Computed values

IrRhY2Si4 (Amm2) by r2SCAN => hull distance 31 meV atom⁻¹, cohesive energy of the solid 5.93 eV/atom, D(EF) 0.40 per eV per atom, bare Sommerfeld coefficient 7.60 mJ/(mol K²), mass per unit volume 6.83 g/cc, ΔHf (incl. SOC) -0.992 eV/atom
a-Al2O3-SiO2-Y2O3 (42.9 mol% Al2O3 and 7.5 mol% Y2O3, balance SiO2) by r²SCAN+rVV10 (remark: a learned potential made the glass) => S_vib(300 K) 1.73 k_B per atom, ZPVE 93.1 meV atom⁻¹